Simulation summary

## SrCaCu (No. 63)
DFT (r2SCAN) results
lowest plasmon: 5.15 eV
plasmonic quality −ε1/ε2 at 633 nm: 1.3
sunlight absorbed by an opaque piece: 32 %
daylight through a 10 nm film: 54 %

## Y<sub>4</sub>Mg<sub>3</sub>Cd (No. 123)
DFT (r2SCAN) results
lowest plasmon: 11.73 eV
plasmonic quality −ε1/ε2 at 633 nm: 0.08
sunlight absorbed by an opaque piece: 46 %
daylight through a 10 nm film: 29 %